Computed values

Co4Ni3 in Immm, #71
functional: r²SCAN
d ln μ/d ln V of the magnetic moment μ: 0.56
bulk modulus: 218 GPa

KO in Cmce, +1.5% uniaxial strain along [100]
functional: PBEsol
directionally averaged hole effective mass (harmonic mean): 3.792 m0
strain energy per atom: 0.631 meV atom⁻¹
uniaxial stress σ (positive in tension): 0.830 GPa

RaLa2MnS5 in I4/mcm, #140
functional: r2SCAN+rVV10 shifted to the HSE06 gap
real part of the refractive index at 589 nm with the electric field perpendicular to c: 2.71
c-axis refractive index at 589 nm: 2.75

HgBiAs in R3m, #160
functional: r2SCAN+rVV10
5d-projected local density of states at the Fermi level per eV per mercury atom: 0.002
6s-projected local density of states at the Fermi level per eV per bismuth atom: 0.023
6p-projected local density of states at the Fermi level per eV per bismuth atom: 0.15
4s-projected local density of states at the Fermi level per eV per arsenic atom: 0.018
4p-projected local density of states at the Fermi level per eV per arsenic atom: 0.22

HfTiO4 in I4_1/a, #88
functional: r²SCAN
hole Fröhlich coupling constant: 3.09
hole polaron binding energy: 233 meV
average ħω_LO: 72 meV

cubic TaC
functional: r²SCAN
mean Ta Bader volume: 10.7 Å^3
mean C Bader volume: 11.5 Å^3

Ag4P2S7 in C2/c, #15
functional: HSE06
calculated electronic band gap: 2.90 eV

AgRuF5 in C2/c, #15
functional: r²SCAN
Pugh ratio (K/G): 1.98
longitudinal elastic wave velocity (vl): 2.99 km/s
transverse sound velocity: 1.64 km/s
average sound velocity: 1.83 km/s
characteristic Debye temperature Θ: 216 K
κ_min: 0.55 W/mK

Mn5O8 in C2/m, #12
functional: r2SCAN+U
phonon cutoff frequency: 718 cm-1
maximum longitudinal phonon frequency at the Gamma point: 714 cm-1
arithmetic mean of the phonon frequencies: 400 cm-1
Debye temperature from the first moment of the phonon density of states: 767 K
largest phonon band gap: 0 cm-1
zero-point energy: 74.3 meV atom⁻¹

CaRhIrP2 in C2/m, #12
functional: r²SCAN
E_f: -0.97 eV/atom

Hf2N2S in Immm, #71, (001) facet, top layer half a layer of S, then Hf, from the bulk band edges
functional: r²SCAN
surface ionization energy: 6.53 eV

MgGa2Te4 in I-4, #82
functional: PET-OMat-S (machine-learned potential)
E_f: -0.49 eV/atom

Sr8IrRu3 in Pm-3m, #221
functional: PET-OMat-S (machine-learned potential)
elastic-constant Debye temperature TD: 179.3 K

calcite-type ScBO3 in R-3c, Si on B's site
functional: r2SCAN with HSE06 band edges
FWHM at 300 K of the luminescence from hole capture by a centre of charge 0: 0.86 eV

W5Mo4Cr in P4/mmm, #123
functional: r²SCAN
remark: metallic, and in good metals electrons carry most of the heat
Pugh ratio (K/G): 2.11
longitudinal elastic wave velocity (vl): 5.75 km/s
transverse sound velocity: 3.10 km/s
average sound velocity: 3.46 km/s
characteristic Debye temperature Θ: 414 K
κ_min: 1.1 W/mK

BaCu in P6_3/mmc, #194
functional: vdW-DF3-opt2
volume: 33.7 Å3/atom

MoSSe on PdS2
functional: HSE06 with r2SCAN's spin-orbit shift
calculated Eg(PdS2): 2.214 eV
calculated Eg(MoSSe): 1.938 eV

Ruddlesden-Popper Ca3Ru2O7
functional: r²SCAN
remark: may be too low, without LO-TO splitting
phonon cutoff frequency: 629 cm-1

Ag2Mn2Fe(PO4)3 in C2
functional: r2SCAN+U
E_hull: 0.0 meV atom⁻¹
ρ: 4.81 g/cm3

V3Sb2 in C2/m
functional: r²SCAN
E_f: -0.24 eV/atom

Ti3Cu2 in I4/mmm, #139
functional: HSE06
remark: doubtful: it includes the strain energy of another functional's geometry
E_f: -0.04 eV/atom

Er2CdGe2 in P4/mbm, #127
functional: r²SCAN
electron-phonon interaction constant λel-ph: 0.28
partial λ of the lowest three phonon branches relative to λ_tot: 20 %
critical temperature for superconductivity with the 4f electrons treated as nonmagnetic: 0.00 K
SC transition temperature including gap anisotropy in the absence of 4f moments: 0.00 K
renormalized Sommerfeld coefficient γ0(1 + λep): 4.1 mJ/(K² mol of formula units)
electronic density of states N(EF) for both spin directions: 0.27 per eV per atom

La4As2TeS in Imma, #74
functional: r2SCAN+rVV10
real part of the dielectric function at 633 nm: 6.3
imaginary part of the dielectric function at 633 nm: 1.5

RbScF4 in Cmcm, #63
functional: r²SCAN
volume: 17.7 Å3/atom